Simulation summary

r2SCAN with HSE06 band edges run on BeO (space group P42/mnm), interstitial Li finished: zero phonon line (hole capture at charge 0) = 7.77 eV, relaxation energy (hole capture at charge 0) = 2.54 eV, mean phonon energy (hole capture at charge 0) = 93 meV, lower bound on the Huang Rhys factor (hole capture at charge 0) = 27.3, classical barrier to nonradiative capture (hole capture at charge 0) = 2.70 eV, emission peak if radiative (hole capture at charge 0) = 5.24 eV
r2SCAN with HSE06 band edges run on Cu3Ta7O19 (space group #176), O-site vacancy (V_O), 4e Wyckoff site, (x, y, z) = (0, 0, 0.16) (remark: further charges may be stable) finished: zero phonon line (hole capture at charge +1) = 1.50 eV, relaxation energy (hole capture at charge +1) = 0.90 eV, mean phonon energy (hole capture at charge +1) = 51 meV, lower bound on the Huang Rhys factor (hole capture at charge +1) = 17.6, classical barrier to nonradiative capture (hole capture at charge +1) = 0.10 eV, emission peak if radiative (hole capture at charge +1) = 0.60 eV
r2SCAN with HSE06 band edges run on AgAl3As2Se2 (space group #115), As-site vacancy (V_As) (remark: further charges may be stable) finished: zero phonon line (electron capture at charge 0) = 1.17 eV, relaxation energy (electron capture at charge 0) = 1.19 eV, mean phonon energy (electron capture at charge 0) = 16 meV, lower bound on the Huang Rhys factor (electron capture at charge 0) = 74.0, classical barrier to nonradiative capture (electron capture at charge 0) = 0.00 eV
r2SCAN+rVV10 with HSE06 band edges run on MgHg3S4 (space group #215), Ce-on-Hg substitution (Ce_Hg) (remark: further charges may be stable) finished: zero phonon line (electron capture at charge +2) = 1.10 eV, relaxation energy (electron capture at charge +2) = 0.27 eV, mean phonon energy (electron capture at charge +2) = 37 meV, lower bound on the Huang Rhys factor (electron capture at charge +2) = 7.3, classical barrier to nonradiative capture (electron capture at charge +2) = 0.63 eV, emission peak if radiative (electron capture at charge +2) = 0.83 eV
r2SCAN+rVV10 with HSE06 band edges run on AgGaTe2 (space group I-42d), Si on Ga's site (remark: further charges may be stable) finished: zero phonon line (hole capture at charge -1) = 1.07 eV, relaxation energy (hole capture at charge -1) = 0.60 eV, emission peak if radiative (hole capture at charge -1) = 0.47 eV, emission width at 300 K (hole capture at charge -1) = 0.42 eV
DD-RSH-CAM run on cubic Sc2O3 (space group Ia-3), interstitial Mg (remark: further charges may be stable) finished: zero phonon line (hole capture at charge +1) = 5.79 eV, relaxation energy (hole capture at charge +1) = 1.13 eV, mean phonon energy (hole capture at charge +1) = 65 meV, lower bound on the Huang Rhys factor (hole capture at charge +1) = 17.4, classical barrier to nonradiative capture (hole capture at charge +1) = 4.83 eV, emission peak if radiative (hole capture at charge +1) = 4.66 eV
r2SCAN with HSE06 band edges run on MgSeO4 (space group #63), F-on-O substitution (F_O), at (0, 0.24, 0.04), Wyckoff 8f finished: zero phonon line (hole capture at charge -1) = 2.82 eV, relaxation energy (hole capture at charge -1) = 1.33 eV, mean phonon energy (hole capture at charge -1) = 48 meV, lower bound on the Huang Rhys factor (hole capture at charge -1) = 27.7, classical barrier to nonradiative capture (hole capture at charge -1) = 0.41 eV, emission peak if radiative (hole capture at charge -1) = 1.48 eV
r2SCAN with HSE06 band edges run on BaHfSi3O9 (space group #188), Er-on-Ba substitution (Er_Ba) finished: zero phonon line (hole capture at charge 0) = 5.27 eV, relaxation energy (hole capture at charge 0) = 0.90 eV, mean phonon energy (hole capture at charge 0) = 69 meV, lower bound on the Huang Rhys factor (hole capture at charge 0) = 13.1, classical barrier to nonradiative capture (hole capture at charge 0) = 5.28 eV, emission peak if radiative (hole capture at charge 0) = 4.37 eV
r2SCAN+rVV10 with HSE06 band edges run on RbKS (space group Pnma), interstitial H finished: zero phonon line (hole capture at charge 0) = 1.99 eV, relaxation energy (hole capture at charge 0) = 1.60 eV, mean phonon energy (hole capture at charge 0) = 136 meV, classical barrier to nonradiative capture (hole capture at charge 0) = 0.02 eV
r2SCAN with HSE06 band edges run on orthorhombic BaSiO3, O-site vacancy (V_O), Wyckoff position 4a (0.24, 0.08, 0.9) (remark: further charges may be stable) finished: zero phonon line (electron capture at charge +1) = 3.23 eV, relaxation energy (electron capture at charge +1) = 1.52 eV, mean phonon energy (electron capture at charge +1) = 67 meV, lower bound on the Huang Rhys factor (electron capture at charge +1) = 22.5, classical barrier to nonradiative capture (electron capture at charge +1) = 0.48 eV, emission peak if radiative (electron capture at charge +1) = 1.71 eV
r2SCAN+rVV10 with HSE06 band edges run on Cd2SeS (space group #156), Cd-site vacancy (V_Cd), Wyckoff site 1b, x = 1/3, y = 2/3, z = 0.48 (remark: further charges may be stable) finished: zero phonon line (electron capture at charge -1) = 0.70 eV, relaxation energy (electron capture at charge -1) = 0.35 eV, mean phonon energy (electron capture at charge -1) = 15 meV, lower bound on the Huang Rhys factor (electron capture at charge -1) = 23.2, classical barrier to nonradiative capture (electron capture at charge -1) = 0.08 eV, emission peak if radiative (electron capture at charge -1) = 0.35 eV
r2SCAN with HSE06 band edges run on AgZnPO4 (space group P21), interstitial O finished: zero phonon line (electron capture at charge -1) = 0.89 eV, relaxation energy (electron capture at charge -1) = 1.34 eV, mean phonon energy (electron capture at charge -1) = 51 meV, classical barrier to nonradiative capture (electron capture at charge -1) = 0.04 eV